DFT results

Ba2Pt6BAs (No. 166) by r²SCAN → Pt–B nearest-neighbor distance 2.21 Å, Pt–As nearest-neighbor distance 2.54 Å, Ba–Pt nearest-neighbor distance 3.36 Å